First-principles data

According to hybrid DFT (HSE06), monoclinic SmMn2InSi2O10 (C2, No. 5) has a unit cell volume (Z = 2) of 364.5 Å³.

At the r²SCAN+rVV10 level, orthorhombic CsCdAs (Cmcm, No. 63) shows a cell volume V (Z = 4) of 458.3 Å³.

At the DFT (r2SCAN) level, tetragonal Ba2HfS2Se2 (I4/mmm, No. 139) shows a cell volume (14 atoms) of 404.8 Å³.

At the PET-OMAD-S (machine-learned potential) level, rhombohedral PbSnS2 (R-3m, No. 166) shows a unit cell volume (hexagonal axes, Z = 3) of 295.7 Å³.

According to DFT (PBEsol), orthorhombic TiNiSi (Pnma) has a unit cell volume (12 atoms) of 153.5 Å³ and a volume per atom of 12.80 Å³.

At the DFT (r2SCAN) level, monoclinic La8RhZn2 (C2/m, No. 12) shows a conventional cell volume of 669.0 Å³ and a number of atoms in the cell of 22.

At the r²SCAN+rVV10 level, monoclinic Ti2S3Se (Pm, No. 6) shows a cell volume V of 120.2 Å³, a number of formula units Z of 1 and a volume per atom of 20.03 Å³.

According to DFT (PBE), tetragonal CdZn4S5 (I-4m2, No. 119) has a cell volume of 424.7 Å³ and a number of atoms in the cell of 20.

According to DFT (r2SCAN), Ir4AgCu (Amm2) has a unit cell volume of 171.6 Å³ and a number of atoms in the cell of 12.

According to DFT (PBEsol), rhombohedral LaPd2Sn (R-3m, No. 166) has a volume of the unit cell (hexagonal axes) of 259.3 Å³, a number of atoms in the cell of 12 and a volume per atom of 21.61 Å³.

At the hybrid DFT (HSE06) level, tetragonal Sc4HfZrIn2 (I4/mmm, No. 139) shows a volume of the unit cell of 369.1 Å³ and a number of formula units Z of 2.

At the PET-MAD-S 1.6 (machine-learned potential) level, monoclinic Ba4SiF4 (C2/m, No. 12) shows a conventional cell volume (Z = 2) of 528.9 Å³ and a volume per atom of 29.38 Å³.